Computed values

hybrid DFT (HSE06) gives S on the Hf site in amorphous Hf$_{16.67}$O$_{66.67}$Si$_{16.67}$ (remark: this method failed its lab check; a learned potential made the glass) a standard deviation over sites of the transition level above valence band (+2/+1) of 1.42 eV, a standard deviation over sites of the transition level above valence band (+1/0) of 0.23 eV, a standard deviation over sites of the transition level above valence band (0/-1) of 0.45 eV and a standard deviation over sites of the transition level above valence band (+2/0) of 0.75 eV.
hybrid DFT (HSE06) predicts that Ti on the Al site in amorphous Al$_{20}$La$_{20}$O$_{60}$ (remark: this method failed its lab check; a learned potential made the glass) has a standard deviation over sites of the transition level above valence band (+1/0) of 0.26 eV and a standard deviation over sites of the transition level above valence band (0/-1) of 0.25 eV.